Calculated properties

At the DFT-r2SCAN level, V₂Co₉Zn (P4/mmm, tetragonal) shows a Zn NQCC (absolute value) of 2.01 MHz and a highest-frequency Zn NQR line of 0.602 MHz.
According to r2SCAN+U, SrMg₂VF₈ (Cmmm, orthorhombic) has a Mg NQCC (absolute value) of 7.10 MHz, a highest-frequency Mg NQR line of 1.94 MHz, a V-site V_zz of -1.39 ×10²¹ V/m², an EFG asymmetry (V) of 0.66, a V NQCC (absolute value) of 1.74 MHz and a highest-frequency V NQR line of 0.356 MHz.
According to DFT-r2SCAN, Ca2Mg6Zn3 (P-62m) has a Zn NQCC (absolute value) of 3.79 MHz and a highest-frequency Zn NQR line of 1.09 MHz.
According to r2SCAN+U, Rb₂PuHCl₆ (P1̄, triclinic) has a H NQCC (absolute value) of 0.043 MHz and a highest-frequency H NQR line of 0.032 MHz.
According to r2SCAN+rVV10, Na2Pu2TiSe6 (C2/m) has a Ti NQCC (absolute value) of 8.98 MHz and a highest-frequency Ti NQR line of 1.79 MHz.
According to DFT-r2SCAN, ZrTi2NiPd3As4 (Pm) has a Ni NQCC (absolute value) of 9.02 MHz and a highest-frequency Ni NQR line of 4.77 MHz.
According to r2SCAN+U, NaCrW₂O₈ (P2/c, monoclinic) has a Cr NQCC (absolute value) of 1.70 MHz, a highest-frequency Cr NQR line of 0.875 MHz, a W-site V_zz of 18.9 ×10²¹ V/m² and an EFG asymmetry (W) of 0.96.
At the DFT-r2SCAN level, Hf₃TaMn₃Fe₅ (P3m1, trigonal) shows a Mn NQCC (absolute value) of 19.3 MHz and a highest-frequency Mn NQR line of 5.78 MHz.
According to r2SCAN+U, Zn₂VO₄ (C2/m, monoclinic) has a V NQCC (absolute value) of 4.59 MHz and a highest-frequency V NQR line of 0.943 MHz.
At the DFT-r2SCAN level, Ba₈SrMg₄H (I4/m, tetragonal) shows a Mg NQCC (absolute value) of 1.94 MHz, a highest-frequency Mg NQR line of 0.567 MHz, a H-site V_zz of -0.10 ×10²¹ V/m², an EFG asymmetry (H) of 0.00, a H NQCC (absolute value) of 0.0072 MHz and a highest-frequency H NQR line of 0.0054 MHz.
According to DFT-r2SCAN, Sr₂Cu₂SbP (P6̄m2, hexagonal) has a Sb NQCC (absolute value) of 30.4 MHz, a highest-frequency Sb NQR line of 9.11 MHz, a P-site V_zz of -4.06 ×10²¹ V/m² and an EFG asymmetry (P) of 0.00.
According to r2SCAN+U+rVV10, Cs₂VCl₅F (I4mm, tetragonal) has a V NQCC (absolute value) of 6.32 MHz, a highest-frequency V NQR line of 1.35 MHz, a F-site V_zz of 5.27 ×10²¹ V/m² and an EFG asymmetry (F) of 0.00.
According to DFT-r2SCAN, ZrNb2C2 (Immm) has a Nb NQCC (absolute value) of 90.1 MHz, a highest-frequency Nb NQR line of 14.8 MHz, a C-site V_zz of -0.60 ×10²¹ V/m² and an EFG asymmetry (C) of 0.01.
At the r2SCAN+U level, NaCrF6 (Pnma) shows a Cr NQCC (absolute value) of 35.1 MHz and a highest-frequency Cr NQR line of 17.7 MHz.
At the r2SCAN+rVV10 level, BaHgGeS₄ (Ama2, orthorhombic) shows a Ge NQCC (absolute value) of 16.9 MHz and a highest-frequency Ge NQR line of 2.75 MHz.
According to r2SCAN+U, NaFe₃(SO₄)₂(OH)₆ (C2, monoclinic) has a S NQCC (absolute value) of 2.59 MHz and a highest-frequency S NQR line of 1.30 MHz.
At the r2SCAN+rVV10 level, Ca2InAlSe5 (Cmc21) shows an Al NQCC (absolute value) of 4.44 MHz and a highest-frequency Al NQR line of 1.25 MHz.
At the r2SCAN+U level, KCoB₄O₆F₃ (P2₁/c, monoclinic) shows a Co NQCC (absolute value) of 98.6 MHz and a highest-frequency Co NQR line of 20.9 MHz.
According to r2SCAN+rVV10, Sr₂BiInS₅ (Cmc2₁, orthorhombic) has an In NQCC (absolute value) of 192 MHz and a highest-frequency In NQR line of 30.4 MHz.
According to DFT-r2SCAN, CuBSe₂ (Pna2₁, orthorhombic) has a B NQCC (absolute value) of 0.178 MHz and a highest-frequency B NQR line of 0.100 MHz.
At the DFT-r2SCAN level, Ta₂NbV (P4/mmm, tetragonal) shows a Nb NQCC (absolute value) of 15.1 MHz, a highest-frequency Nb NQR line of 2.52 MHz, a V-site V_zz of -0.51 ×10²¹ V/m², an EFG asymmetry (V) of 0.00, a V NQCC (absolute value) of 0.644 MHz and a highest-frequency V NQR line of 0.138 MHz.
According to r2SCAN+rVV10, Rb₂LiInAs₂ (Ibam, orthorhombic) has a Li NQCC (absolute value) of 0.077 MHz, a highest-frequency Li NQR line of 0.043 MHz, an In-site V_zz of -1.73 ×10²¹ V/m², an EFG asymmetry (In) of 0.91, an In NQCC (absolute value) of 32.2 MHz and a highest-frequency In NQR line of 5.00 MHz.
According to DFT-r2SCAN, Ba₂Pt₆GaGe (R3̄m, rhombohedral) has a Ga NQCC (absolute value) of 50.7 MHz, a highest-frequency Ga NQR line of 25.4 MHz, a Ge-site V_zz of 10.8 ×10²¹ V/m², an EFG asymmetry (Ge) of 0.00, a Ge NQCC (absolute value) of 51.0 MHz and a highest-frequency Ge NQR line of 8.50 MHz.
According to DFT-r2SCAN, BaGa₃Ge (I4mm, tetragonal) has a Ge NQCC (absolute value) of 0.527 MHz and a highest-frequency Ge NQR line of 0.088 MHz.